Simulation summary

Task: estimate the r²SCAN+rVV10 result for C9H13NOS2 (P21/m).
Answer: pressure coefficient of the band gap dE_g/dP -41.2 meV/GPa, calculated band-gap deformation potential dE_g/d ln V 0.47 eV, calculated hydrostatic deformation potential of the lowest direct gap (dE/d ln V) -0.26 eV and bulk modulus −V(∂P/∂V) 11.5 GPa

Task: estimate the r2SCAN meta-GGA result for SrLaCuRuO6 (Pc).
Answer: pressure coefficient of the band gap dE_g/dP -23.5 meV/GPa, calculated band-gap deformation potential dE_g/d ln V 3.36 eV, calculated hydrostatic deformation potential of the lowest direct gap (dE/d ln V) 2.92 eV, normalized volume derivative of the magnetic moment, (V/M)(dM/dV) 0.07 and bulk modulus −V(∂P/∂V) 143 GPa

Task: estimate the r2SCAN meta-GGA result for AgCrTiS4 (I212121).
Answer: pressure coefficient of the band gap dE_g/dP -29.2 meV/GPa, calculated band-gap deformation potential dE_g/d ln V 2.49 eV, calculated hydrostatic deformation potential of the lowest direct gap (dE/d ln V) 2.49 eV, normalized volume derivative of the magnetic moment, (V/M)(dM/dV) 0.43 and bulk modulus −V(∂P/∂V) 85.3 GPa

Task: estimate the r2SCAN meta-GGA result for CuSc2InS4 (Cmcm).
Answer: pressure coefficient of the band gap dE_g/dP -82.4 meV/GPa, calculated band-gap deformation potential dE_g/d ln V 5.11 eV, calculated hydrostatic deformation potential of the lowest direct gap (dE/d ln V) 4.02 eV and bulk modulus −V(∂P/∂V) 62.0 GPa

Task: estimate the r2SCAN meta-GGA result for Cu3NbTeSe3 (R3m).
Answer: pressure coefficient of the band gap dE_g/dP -20.3 meV/GPa, calculated band-gap deformation potential dE_g/d ln V 0.77 eV, calculated hydrostatic deformation potential of the lowest direct gap (dE/d ln V) 0.97 eV and bulk modulus −V(∂P/∂V) 37.7 GPa

Q: What does r2SCAN meta-GGA give for Sr2GaSbO6 (I4/m)?
A: The pressure coefficient of the band gap dE_g/dP is 68.4 meV/GPa, the calculated band-gap deformation potential dE_g/d ln V is -11.6 eV, the calculated hydrostatic deformation potential of the lowest direct gap (dE/d ln V) is -11.6 eV and the bulk modulus −V(∂P/∂V) is 169 GPa.

Task: estimate the r²SCAN+rVV10 result for RbTlBr2 (P4/mmm).
Answer: pressure coefficient of the band gap dE_g/dP -132 meV/GPa, calculated band-gap deformation potential dE_g/d ln V 3.13 eV, calculated hydrostatic deformation potential of the lowest direct gap (dE/d ln V) 2.33 eV and bulk modulus −V(∂P/∂V) 23.7 GPa

Q: What does r²SCAN+rVV10 give for Hg2As3Br (C2/c)?
A: The pressure coefficient of the band gap dE_g/dP is -10.7 meV/GPa, the calculated band-gap deformation potential dE_g/d ln V is 0.48 eV, the calculated hydrostatic deformation potential of the lowest direct gap (dE/d ln V) is -1.43 eV and the bulk modulus −V(∂P/∂V) is 45.3 GPa.

Q: What does r²SCAN+rVV10 give for Tl2BiP2S7 (C2/c)?
A: The pressure coefficient of the band gap dE_g/dP is -73.2 meV/GPa, the calculated band-gap deformation potential dE_g/d ln V is 1.54 eV and the bulk modulus −V(∂P/∂V) is 21.0 GPa.

Task: estimate the r²SCAN+U result for orthorhombic CaVO3 (Pnma).
Answer: pressure coefficient of the band gap dE_g/dP -12.0 meV/GPa, calculated hydrostatic deformation potential of the lowest direct gap (dE/d ln V) 0.32 eV, normalized volume derivative of the magnetic moment, (V/M)(dM/dV) 0.67 and bulk modulus −V(∂P/∂V) 186 GPa

Q: What does r2SCAN meta-GGA give for YNbRh2Bi2 (Pmn21)?
A: The pressure coefficient of the band gap dE_g/dP is 1.1 meV/GPa, the calculated band-gap deformation potential dE_g/d ln V is -0.13 eV, the calculated hydrostatic deformation potential of the lowest direct gap (dE/d ln V) is -1.22 eV and the bulk modulus −V(∂P/∂V) is 117 GPa.

Task: estimate the r2SCAN meta-GGA result for RaSr3F8 (Pm-3m).
Answer: pressure coefficient of the band gap dE_g/dP 40.9 meV/GPa, calculated band-gap deformation potential dE_g/d ln V -2.78 eV, calculated hydrostatic deformation potential of the lowest direct gap (dE/d ln V) -4.02 eV and bulk modulus −V(∂P/∂V) 68.1 GPa

Q: What does r2SCAN meta-GGA give for RbLiSO4 (rubidium lithium sulfate) (P21/c)?
A: The pressure coefficient of the band gap dE_g/dP is 153 meV/GPa, the calculated band-gap deformation potential dE_g/d ln V is -5.22 eV, the calculated hydrostatic deformation potential of the lowest direct gap (dE/d ln V) is -5.08 eV and the bulk modulus −V(∂P/∂V) is 34.2 GPa.

Task: estimate the r²SCAN+U+rVV10 result for WP5O15 (P21/m).
Answer: pressure coefficient of the band gap dE_g/dP 34.1 meV/GPa, calculated band-gap deformation potential dE_g/d ln V -1.17 eV, calculated hydrostatic deformation potential of the lowest direct gap (dE/d ln V) -1.17 eV, normalized volume derivative of the magnetic moment, (V/M)(dM/dV) 0.03 and bulk modulus −V(∂P/∂V) 34.3 GPa

Task: estimate the r²SCAN+rVV10 result for trigonal elemental selenium.
Answer: pressure coefficient of the band gap dE_g/dP -197 meV/GPa, calculated band-gap deformation potential dE_g/d ln V 3.00 eV, calculated hydrostatic deformation potential of the lowest direct gap (dE/d ln V) 3.67 eV and bulk modulus −V(∂P/∂V) 15.3 GPa
Experimentally, it has a pressure slope of the gap of -200 meV/GPa and a bulk modulus of 9.1 GPa (hexagonal, 298 K).

Q: What does r2SCAN meta-GGA give for LaCoS3 (Pnma)?
A: The pressure coefficient of the band gap dE_g/dP is -8.4 meV/GPa, the calculated band-gap deformation potential dE_g/d ln V is 0.81 eV, the calculated hydrostatic deformation potential of the lowest direct gap (dE/d ln V) is 0.70 eV and the bulk modulus −V(∂P/∂V) is 97.2 GPa.

Q: What does r2SCAN meta-GGA give for VSe (vanadium(II) selenide) (P63/mmc)?
A: The pressure coefficient of the band gap dE_g/dP is -19.0 meV/GPa, the calculated band-gap deformation potential dE_g/d ln V is 1.58 eV, the calculated hydrostatic deformation potential of the lowest direct gap (dE/d ln V) is 1.23 eV, the normalized volume derivative of the magnetic moment, (V/M)(dM/dV) is 0.36 and the bulk modulus −V(∂P/∂V) is 83.4 GPa.

Q: What does r2SCAN meta-GGA give for Ba3SrSn2O6 (P-3m1)?
A: The pressure coefficient of the band gap dE_g/dP is 1.0 meV/GPa, the calculated band-gap deformation potential dE_g/d ln V is -0.06 eV, the calculated hydrostatic deformation potential of the lowest direct gap (dE/d ln V) is 0.25 eV and the bulk modulus −V(∂P/∂V) is 62.1 GPa.

Q: What does r²SCAN+rVV10 give for BaSrHfS4 (I4mm)?
A: The pressure coefficient of the band gap dE_g/dP is -31.1 meV/GPa, the calculated band-gap deformation potential dE_g/d ln V is 2.04 eV, the calculated hydrostatic deformation potential of the lowest direct gap (dE/d ln V) is 2.51 eV and the bulk modulus −V(∂P/∂V) is 65.4 GPa.

Q: What does r²SCAN+rVV10 give for Ca12Bi4PN3 (Im-3m)?
A: The pressure coefficient of the band gap dE_g/dP is -28.7 meV/GPa, the calculated band-gap deformation potential dE_g/d ln V is 1.57 eV and the bulk modulus −V(∂P/∂V) is 54.7 GPa.

Q: What does r2SCAN meta-GGA give for Pd2P2O7 (C2/m)?
A: The pressure coefficient of the band gap dE_g/dP is 3.4 meV/GPa, the calculated band-gap deformation potential dE_g/d ln V is -0.15 eV, the calculated hydrostatic deformation potential of the lowest direct gap (dE/d ln V) is 0.01 eV and the bulk modulus −V(∂P/∂V) is 45.1 GPa.

Task: estimate the r2SCAN meta-GGA result for CaNb2S4 (Pbcm).
Answer: pressure coefficient of the band gap dE_g/dP 4.4 meV/GPa, calculated band-gap deformation potential dE_g/d ln V -0.38 eV, calculated hydrostatic deformation potential of the lowest direct gap (dE/d ln V) -0.48 eV and bulk modulus −V(∂P/∂V) 86.4 GPa

Q: What does r2SCAN meta-GGA give for Cu2MgSnSe4 (copper magnesium tin selenide) (Pmn21)?
A: The pressure coefficient of the band gap dE_g/dP is 44.4 meV/GPa, the calculated band-gap deformation potential dE_g/d ln V is -2.60 eV, the calculated hydrostatic deformation potential of the lowest direct gap (dE/d ln V) is -2.60 eV and the bulk modulus −V(∂P/∂V) is 58.6 GPa.

Task: estimate the r²SCAN+U result for Ba2YCrO6 (Fm-3m).
Answer: pressure coefficient of the band gap dE_g/dP 0.7 meV/GPa, calculated band-gap deformation potential dE_g/d ln V -0.11 eV, calculated hydrostatic deformation potential of the lowest direct gap (dE/d ln V) -0.24 eV, normalized volume derivative of the magnetic moment, (V/M)(dM/dV) 1.13 and bulk modulus −V(∂P/∂V) 151 GPa